DFT results

AlF6K2 (P-3m1) (at a pressure of 15 GPa) was studied in BEEF-vdW, where its calculated band-gap energy equals 0.00 eV.
Within r2SCAN+U and HSE06, Ba5Cr3FO12 (P6_3) is found to have a strongest infrared line wavenumber of 748 1/cm, an integrated molar absorption coefficient of the strongest IR band of 4211 km/mol, an IR intensity summed over all modes of 13220 km/mol and a largest ω_LO among the polar modes of 890 1/cm.
Within r2SCAN+rVV10, BO4V (I-4) is found to have a modulus of elasticity in shear of 26 GPa and an elastic modulus (E) of 55 GPa.
Within r2SCAN+rVV10, La3SbSi (Cmmm) is found to have a bandgap calculated with spin–orbit coupling (SOC) of 0.00 eV.
Within DFT (r2SCAN), GaMn3V2 (Cmmm) is found to have an interband ε_2 averaged over 800–2500 nm of 23.
Within WC, La3Au (P4/mmm) is found to have an average DOS within approximately ±0.2 eV of the Fermi level of 1.510 states/eV per atom and an average band velocity magnitude at E_F of 2.877 10⁵ m/s.
CoNb2Ti2 (I4/mmm) was studied in DFT (r2SCAN), where its modulus of elasticity in shear equals 52.3 GPa, its elastic modulus (E) equals 140 GPa, its Poisson's ratio ν equals 0.34, its density equals 7.11 g/cc, its bulk modulus (K) equals 149 GPa and its elastic anisotropy index Aᵁ equals 0.01.
Au5In (Cmmm) was studied in DFT (r2SCAN), where its volume equals 18.1 Å³/atom.
Within DFT (r2SCAN), O4PtRh (P2/m) is found to have a DOS at the Fermi level of 0.37 per eV per atom.
Ge2S3 (R-3) was studied in DFT (LDA) (remark: doubtful: it relaxed to a cell whose proportions differ from the given one's by over 8%), where its lowest optical phonon frequency at Γ (imaginary shown as negative) equals 79.91 1/cm.
Within DFT (r2SCAN), the (10-10) face of CoMnTe2 (P-3m1) is found to have a WF of 4.97 eV.
C2H4P4 (Cc) was studied in rVV10, where its calculated band-gap energy equals 1.24 eV.
Within DFT (r2SCAN), the tungsten-yttrium pair (W_Hf–Y_Hf) in HfO4Zr (Pc) (chemically ordered alloy) (remark: some electrons of W_Hf–Y_Hf(-4) may be the host's own; some electrons of W_Hf(-3) may be the host's own) is found to have an association energy (> 0 is attractive) for (W_Hf–Y_Hf)′′′′ from W_Hf′′′ + Y_Hf′ of -0.20 eV.
Within r2SCAN + spin-orbit coupling, holes in the valence band of Se2TeZn3 (Cc) is found to have a S (300 K, doping 1e+18 cm⁻³) of 458 μV K⁻¹, a S (300 K, doping 1e+19 cm⁻³) of 272 μV K⁻¹, a S (300 K, doping 1e+20 cm⁻³) of 124 μV K⁻¹ and a S (300 K, doping 1e+21 cm⁻³) of 41 μV K⁻¹.
Ca2O4Sn (Cmce) was studied in r2SCAN + spin-orbit coupling, where its valence-band spin splitting equals 0.00 meV, its spin-splitting coefficient α_VB equals 0.00 eV Å, its conduction band spin-splitting energy equals 0.00 meV and its spin-splitting parameter α of the conduction band equals 0.00 eV Å.
Within DFT (r2SCAN), CaBe2(PO4)2 (P21/c) is found to have an E_hull of 0.0 meV/atom, a cohesive energy of 5.92 eV per atom and a density of 2.90 g/cc. Measurements on it find a density of 2.88 g/cm³ (hurlbutite, X-ray cell).
AuH4NSe4W (I-4) was studied in r2SCAN+rVV10, where its volume equals 18.0 Å³/atom.
Within DFT (r2SCAN), IrNi3 (P6_3/mmc) is found to have a CIELAB lightness L* of 85, an a* value of 0.00, a CIELAB b* of 0.00 and a C* of 0.00.
O vacancy in Ga3VO7 (R3m) (site 9b at 0.2 0.8 0.77) was studied in hybrid DFT (HSE06) (remark: further charges may be stable; The perfect crystal gains by a distortion that a defect or a carrier set off in another calculation, so it is probably unstable at 0 K, and these numbers are for the undistorted form), where its ε(2+/1+) − E_v equals 2.98 eV, its E_c − ε(2+/1+) equals 2.01 eV, its ε(1+/0) − E_v equals 4.87 eV and its E_c − ε(1+/0) equals 0.12 eV.
Tl3PbI5 (P212121) was studied in r2SCAN+rVV10, where its electron density-of-states effective mass equals 0.93 m_e, its CB effective density of states at room temperature equals 2.3e+19 cm⁻³, its energy separation between the two lowest conduction bands equals 0.02 eV, its hole effective mass equals 2.6 m_e, its m_dh* equals 5.0 m_e and its effective density of states in the valence band at room temperature equals 2.8e+20 cm⁻³.
Within DFT (r2SCAN), NiP deposited on SiGe(110) is found to have an energy per unit interface area of 1.09 J/m².
Lithium on the tantalum site in Li2NbO6Ta (R3) was studied in r2SCAN with HSE06 band edges (remark: further charges may be stable), where its no. of unpaired electrons for defect charge +1 equals 1, its no. of unpaired electrons for defect charge 0 equals 0.00 and its no. of unpaired electrons for defect charge -4 equals 0.00.
Within DFT (PBEsol), Ni2Pt3RuW2 (Fmmm) (remark: doubtful: the cell and its end members may not have kept one structure) is found to have a mixing energy relative to WRu2Ni and WPt2Ni in the P4/mmm structure of -34.70 meV/atom.
Within DFT (r2SCAN), BaO8V2Zn2 (P-3) is found to have a ratio of bulk modulus to shear modulus of 3.60, a longitudinal elastic wave velocity (v_l) of 5.11 km s⁻¹, a transverse sound velocity of 2.30 km s⁻¹, a Debye sound velocity v_D of 2.60 km s⁻¹, a Debye temperature of 302 K and a κ_ph,min of 0.83 W/mK.
the Al4CO4(010) (Cmc2_1)/GeO2(100) (P4_2/mnm) interface was studied in r2SCAN+rVV10, where its W_sep equals 1.32 J/m², its minimum distance across the interface d_min equals 1.70 Å and its potential step due to the interface dipole equals -1.20 eV.
Within r2SCAN with HSE06 band edges, Zr5Pb3 deposited on ZnO(0001) (remark: this method failed its lab check) is found to have a barrier height Φ_Bn of -0.84 eV and a barrier height Φ_Bp of 3.34 eV.
NbO6PaV (P-31c) was studied in r2SCAN+U, where its mean Bader basin volume V_Bader of Pa equals 15.7 Å3, its mean Bader basin volume V_Bader of Nb equals 9.1 Å3, its mean Bader basin volume V_Bader of V equals 9.2 Å3 and its mean Bader basin volume V_Bader of O equals 12.7 Å3.
A chemically disordered alloy of Sn0.762Nb0.238Se2 (P-3m1) was studied in r2SCAN+rVV10, where its mean nearest-neighbor Sn–Se bond distance equals 2.73 Å and its mean nearest-neighbor Nb–Se bond distance equals 2.63 Å.
NbO3Sc (P1) was studied in DFT (r2SCAN), where its density equals 5.34 g/cc and its energy above the lowest-energy combination of other phases equals 0 meV/atom.
BiF2O4Rb5 (Amm2) was studied in r2SCAN+rVV10, where its electric field gradient (EFG) V_zz at bismuth nuclei equals -3.37 ×10²¹ V/m², its EFG asymmetry parameter η at the Bi site equals 0.40, its modulus of the bismuth nuclear quadrupole coupling e²Qq/h equals 34.4 MHz, its highest NQR transition frequency for Bi equals 5.65 MHz, its electric field gradient (EFG) V_zz at fluorine nuclei equals 1.04 ×10²¹ V/m² and its EFG asymmetry parameter η at the F site equals 0.90.
Nb substituting for Mo in Mo3S4 (R-3) (1 in 12) was studied in hybrid DFT (HSE06) (remark: doubtful: it includes the strain energy of another functional's geometry), where its ΔE_sub equals -0.84 eV.
Within r2SCAN+rVV10 with HSE06 band edges, Al vacancy in AlICl6 (P21) is found to have an ε(1+/0) − E_v of 0.58 eV, an E_c − ε(1+/0) of 2.84 eV, an ε(0/1−) − E_v of 1.30 eV, an E_c − ε(0/1−) of 2.12 eV, an ε(1−/2−) − E_v of 2.63 eV and an E_c − ε(1−/2−) of 0.79 eV.